When LiGa2NbO6 (C2/c) is calculated with DFT-r2SCAN, the absolute value of the nuclear quadrupole coupling constant of gallium is 12.7 MHz, the highest Ga NQR frequency is 6.36 MHz, the V_zz at the Nb nucleus is -13.6 ×10²¹ V/m², the η of the EFG at Nb is 0.22, the absolute value of the nuclear quadrupole coupling constant of niobium is 105 MHz and the highest Nb NQR frequency is 17.5 MHz.
When Zr3PtCu2Al3 (P-62m) is calculated with DFT-r2SCAN, the absolute value of the nuclear quadrupole coupling constant of copper is 14.4 MHz, the highest Cu NQR frequency is 7.22 MHz, the V_zz at the Al nucleus is -0.62 ×10²¹ V/m², the η of the EFG at Al is 0.90, the absolute value of the nuclear quadrupole coupling constant of aluminum is 2.19 MHz and the highest Al NQR frequency is 0.589 MHz.
We ran DFT-r2SCAN on SrRhCu2Ga4 (R-3m) and found that its absolute value of the nuclear quadrupole coupling constant of copper is 4.07 MHz and its highest Cu NQR frequency is 2.04 MHz.
We ran DFT-r2SCAN on La5Ni2Ga (I4/mcm) and found that its absolute value of the nuclear quadrupole coupling constant of gallium is 7.30 MHz and its highest Ga NQR frequency is 3.65 MHz.
We ran DFT-r2SCAN on NbCuGeSi (P4/nmm) and found that its absolute value of the nuclear quadrupole coupling constant of copper is 7.70 MHz, its highest Cu NQR frequency is 3.85 MHz, its V_zz at the Ge nucleus is -10.2 ×10²¹ V/m², its η of the EFG at Ge is 0.00, its absolute value of the nuclear quadrupole coupling constant of germanium is 48.4 MHz and its highest Ge NQR frequency is 8.07 MHz.
When CaScRuO6 (P-31c) is calculated with DFT-r2SCAN, the absolute value of the nuclear quadrupole coupling constant of scandium is 6.54 MHz, the highest Sc NQR frequency is 1.40 MHz, the V_zz at the Ru nucleus is 3.01 ×10²¹ V/m², the η of the EFG at Ru is 0.00, the absolute value of the nuclear quadrupole coupling constant of ruthenium is 33.4 MHz and the highest Ru NQR frequency is 10.0 MHz.
We ran r²SCAN+U on Na2SrVO(PO4)2 (Pnma) and found that its absolute value of the nuclear quadrupole coupling constant of strontium is 50.6 MHz, its highest Sr NQR frequency is 8.28 MHz, its V_zz at the V nucleus is -3.00 ×10²¹ V/m², its η of the EFG at V is 0.06, its absolute value of the nuclear quadrupole coupling constant of vanadium is 3.77 MHz and its highest V NQR frequency is 0.808 MHz.
When ZrVSn (P4/nmm) is calculated with DFT-r2SCAN, the absolute value of the nuclear quadrupole coupling constant of vanadium is 1.19 MHz, the highest V NQR frequency is 0.255 MHz, the V_zz at the Sn nucleus is -1.84 ×10²¹ V/m² and the η of the EFG at Sn is 0.00.
We ran DFT-r2SCAN on La2Ru2Zn (C2/c) and found that its absolute value of the nuclear quadrupole coupling constant of ruthenium is 143 MHz, its highest Ru NQR frequency is 38.7 MHz, its V_zz at the Zn nucleus is -6.97 ×10²¹ V/m², its η of the EFG at Zn is 0.82, its absolute value of the nuclear quadrupole coupling constant of zinc is 20.6 MHz and its highest Zn NQR frequency is 5.60 MHz.
We ran DFT-r2SCAN on HfZr4N (C2/c) and found that its absolute value of the nuclear quadrupole coupling constant of nitrogen is 0.181 MHz and its highest N NQR frequency is 0.161 MHz.
When Mg2GaVO6 (R3) is calculated with DFT-r2SCAN, the absolute value of the nuclear quadrupole coupling constant of vanadium is 3.99 MHz and the highest V NQR frequency is 0.856 MHz.
When MoCo2Ru (Pmm2) is calculated with DFT-r2SCAN, the absolute value of the nuclear quadrupole coupling constant of ruthenium is 10.5 MHz and the highest Ru NQR frequency is 2.78 MHz.